compound  symmetry  functional  cell volume V (Z = 1) [Å³]  volume per atom [Å³]
Sr2Pt3LiAs4  No. 115  r²SCAN+SOC  199.9  19.99